With SevenNet-l3i5 (machine-learned potential), we obtain for InB3N4 (Cm) (+0.5% biaxial strain in the (001) plane) a strain energy of 0.543 meV per atom and a mean in-plane stress σ$_∥$ (positive = tensile) of 1.934 GPa.
With PET-OMat-S (machine-learned potential), we obtain for B20 cobalt monosilicide ([110] axis strained uniaxially by +2.4%) a strain energy of 5.534 meV per atom and a uniaxial stress (tension positive) of 6.626 GPa.
Calculations on Cd2Fe3Si (R-3m) (+2.4% biaxial strain in the (0001) plane) with SevenNet-0 (machine-learned potential) yield a strain energy of 7.474 meV per atom and a mean in-plane stress σ$_∥$ (positive = tensile) of 3.405 GPa.
Calculations on Zn$_5$S$_3$SeTe (R3m) (+3% equibiaxial strain in (10$\bar{1}$0)) with PET-OMat-S (machine-learned potential) yield a strain energy of 13.34 meV per atom and a mean in-plane stress σ$_∥$ (positive = tensile) of 3.043 GPa.
With r2SCAN, we obtain for zinc-blende beryllium selenide (F$\bar{4}$3m) (+1.2% equibiaxial strain in (111)) a strain energy of 2.840 meV per atom and a mean in-plane stress σ$_∥$ (positive = tensile) of 2.222 GPa.
With LDA, we obtain for MgPb$_3$SnS$_5$ (R3m) ([0001] axis strained uniaxially by -2.4%) a strain energy of 2.704 meV per atom and a uniaxial stress (tension positive) of -1.557 GPa.
Calculations on rock-salt cadmium sulfide (under biaxial strain of -4.5% in the (110) plane, other dimensions fixed) with r2SCAN yield a strain energy of 58.26 meV per atom and a mean in-plane stress σ$_∥$ (positive = tensile) of -10.93 GPa.
With rev-vdW-DF2, we obtain for HfSSe (P3m1) (-1.5% equibiaxial strain in (0001)) a strain energy of 5.517 meV per atom and a mean in-plane stress σ$_∥$ (positive = tensile) of -2.409 GPa.
With SevenNet-0+D3(BJ) (machine-learned potential), we obtain for tantalum arsenide (I4$_1$md) ([001] axis strained uniaxially by +0.5%) a strain energy of 0.161 meV per atom and a uniaxial stress (tension positive) of 0.590 GPa.
With SevenNet-0 (machine-learned potential), we obtain for NbGaF$_6$ (P312) (+0.8% equibiaxial strain in (0001)) (remark: doubtful: it relaxed to a cell whose proportions differ from the given one's by over 8%) a strain energy of 0.014 meV per atom and a mean in-plane stress σ$_∥$ (positive = tensile) of 0.011 GPa.
With r2SCAN+D3(BJ), we obtain for Y$_4$Se$_3$SCl$_4$ (Fmm2) (+1.5% shear, axes [100] and [001]) a strain energy of 0.142 meV per atom and a shear stress σ$_s$ of 0.109 GPa.
With r2SCAN+rVV10, we obtain for RbScGeCl6 (P312) (under biaxial strain of -2.25% in the (10-10) plane) a strain energy of 1.439 meV per atom and a mean in-plane stress σ$_∥$ (positive = tensile) of -0.346 GPa.
Calculations on H$_3$SBr (R3m) ([1$\bar{1}$00] axis strained uniaxially by -1.5%) with r2SCAN+D4 (remark: doubtful: it relaxed to a cell whose proportions differ from the given one's by over 8%) yield a strain energy of 0.243 meV per atom and a uniaxial stress (tension positive) of -0.337 GPa.
With PET-OMat-S (machine-learned potential), we obtain for Ag$_3$VTe$_4$ (P$\bar{4}$3m) (+1% equibiaxial strain in (110)) a strain energy of 0.915 meV per atom and a mean in-plane stress σ$_∥$ (positive = tensile) of 0.378 GPa.
Calculations on GaAl2As2Sb (Imm2) (+3.6% biaxial strain in the (010) plane, other dimensions held) with r2SCAN yield a strain energy of 30.70 meV per atom and a mean in-plane stress σ$_∥$ (positive = tensile) of 5.123 GPa.
With r2SCAN, we obtain for Al$_3$P$_2$Sb (P3m1) ([11$\bar{2}$0] axis strained uniaxially by -1.6%) a strain energy of 2.222 meV per atom and a uniaxial stress (tension positive) of -1.917 GPa.
With PBEsol, we obtain for ordered NiGe$_{0.5}$Si$_{0.5}$ (Pmc2$_1$) ([100] axis strained uniaxially by +0.8%) a strain energy of 0.282 meV per atom and a uniaxial stress (tension positive) of 0.677 GPa.
With SevenNet-0 (machine-learned potential), we obtain for MgCdZn2O4 (Cmmm) (+1.5% shear strain between [010] and [001]) a strain energy of 0.265 meV per atom and a shear stress σ$_s$ of 0.538 GPa.
With rigid-ion Morse (force field), we obtain for cubic calcium metasilicate perovskite (under uniaxial strain of -4.5% in the [001] direction, other dimensions fixed) a strain energy of 21.23 meV per atom and a uniaxial stress (tension positive) of -16.76 GPa.
With MACE-MPA-0 (machine-learned potential), we obtain for YMn2Ga2C (P4/mmm) (under uniaxial strain of -3% in the [100] direction) a strain energy of 8.760 meV per atom and a uniaxial stress (tension positive) of -6.461 GPa.
With WC, we obtain for 3R-YCuO$_2$ (-1% equibiaxial strain in (11$\bar{2}$0)) a strain energy of 2.566 meV per atom and a mean in-plane stress σ$_∥$ (positive = tensile) of -2.722 GPa.
Calculations on SnO2 (Pbca) (+1.5% biaxial strain in the (001) plane) with SevenNet-l3i5 (machine-learned potential) yield a strain energy of 4.100 meV per atom and a mean in-plane stress σ$_∥$ (positive = tensile) of 1.943 GPa.
Calculations on GdVO4 (I41/amd) (-1.6% uniaxial strain along [001]) with MACE-MPA-0+D3(BJ) (machine-learned potential) yield a strain energy of 2.849 meV per atom and a uniaxial stress (tension positive) of -4.079 GPa.
With AM05, we obtain for antiperovskite Sr$_3$NSb (Pm$\bar{3}$m) (-2% equibiaxial strain in (001)) a strain energy of 8.818 meV per atom and a mean in-plane stress σ$_∥$ (positive = tensile) of -2.588 GPa.
With MACE-MPA-0 (machine-learned potential), we obtain for 1T-PdSe2 (P-3m1) (-2% uniaxial strain along [0001]) a strain energy of 1.005 meV per atom and a uniaxial stress (tension positive) of -0.821 GPa.
With r2SCAN, we obtain for MgGa$_2$Se$_3$Te (P1) (under uniaxial strain of +1.5% in the [010] direction, other dimensions fixed) a strain energy of 0.993 meV per atom and a uniaxial stress (tension positive) of 0.770 GPa.
Calculations on Si$_3$C (C2/m) (+1.5% equibiaxial strain in (001)) with Tersoff (force field) yield a strain energy of 4.633 meV per atom and a mean in-plane stress σ$_∥$ (positive = tensile) of 3.377 GPa.
Calculations on rock-salt calcium oxide (+1% equibiaxial strain in (110)) with BLYP+D3 yield a strain energy of 2.059 meV per atom and a mean in-plane stress σ$_∥$ (positive = tensile) of 2.384 GPa.
Calculations on calcium zinc oxysulfide (P6$_3$mc) (under uniaxial strain of +1.5% in the [11$\bar{2}$0] direction, other dimensions fixed) with LDA yield a strain energy of 1.716 meV per atom and a uniaxial stress (tension positive) of 2.183 GPa.
With r2SCAN, we obtain for HgZn4SSe4 (R3m) (+0.5% biaxial strain in the (10-10) plane) a strain energy of 0.400 meV per atom and a mean in-plane stress σ$_∥$ (positive = tensile) of 0.545 GPa.
Calculations on GeSi7 (P-4m2) (-4.5% uniaxial strain along [001]) with r2SCAN yield a strain energy of 16.66 meV per atom and a uniaxial stress (tension positive) of -5.545 GPa.
Calculations on monoclinic barium bismuthate (C2/m) (under biaxial strain of +3% in the (001) plane, other dimensions fixed) with r2SCAN yield a strain energy of 21.68 meV per atom and a mean in-plane stress σ$_∥$ (positive = tensile) of 6.868 GPa.